- Tl₂Hg₂ZrCl₆ (space group C2/m): r²SCAN+rVV10 Vzz(Tl) -4.02 ×10²¹ V/m², Vzz(Zr) -1.19 ×10²¹ V/m², EFG asymmetry parameter η at the Zr site 0.86, magnitude of CQ(Zr) 5.05 MHz, highest NQR transition frequency for Zr 1.37 MHz
- Y₃Ir₂Cu (space group P4/mmm): LDA (remark: doubtful) DOS within ~0.2 eV of EF 0.562 states/eV per atom
- amorphous 75.8SiO₂-15.5P₂O₅-8.7Al₂O₃ (mol%): r²SCAN+rVV10 (remark: a learned potential made the glass; the cells have voids) mass density ρm 2.29 g/cm3
- SrCuAs(0001) [P6₃/mmc]/In₂Si₂O₇(010) [C2/m] interface: r²SCAN+rVV10 interfacial work of separation 2.39 J m⁻², shortest film–substrate distance 2.27 Å, interfacial dipole energy -2.84 eV
- W₃Fe₂Si₃(11-20) slab (space group P6₃/mcm): r2SCAN workfunction 4.93 eV
- Hg(AsF6)F (space group P21/c): r²SCAN+rVV10 bulk modulus K 17 GPa
- Sn3Se4 (space group C2/m): HSE12s+SOC DOS within ~0.2 eV of EF 0.347 states/eV per atom
- CaIn₂TiO₆ (space group R3), under 3 GPa: r2SCAN static dielectric constant ε0 16.1
- Zr₄N₂O₅ (space group I4cm): r²SCAN+D3(BJ)-ATM ΔEf -3.18 eV/atom
- Mg₂ZrS₄ (space group Cmcm): r²SCAN shifted to the HSE06 gap calculated onset–gap separation (E_onset − E_gap) 0.30 eV, direct absorption onset at α = 10 μm⁻¹ 2.86 eV, optical absorption coefficient for vertical transitions at a wavelength of 589 nm 4.1 per μm, ideal PCE at 0.5 μm absorber thickness (direct transitions only) 23.6 %
- Y₃Ag (space group P4/mmm): r²SCAN+SOC calculated Eg 0.00 eV
- InAlN₂ (space group I-42d), nickel substitutional on indium (Ni(In)): r²SCAN with HSE06 band edges zero-phonon transition energy for electron capture by the q = +1 defect 2.00 eV, Franck-Condon shift dFC for capture of an electron by a center of charge +1 0.42 eV, ⟨ħω⟩ (e⁻ capture, initial q = +1) 72 meV, lower bound on the HR factor for electron capture at charge +1 5.8, classical energy barrier to non-radiative electron capture by the defect in charge state +1 1.51 eV, emission peak energy for radiative electron capture in charge state +1 1.59 eV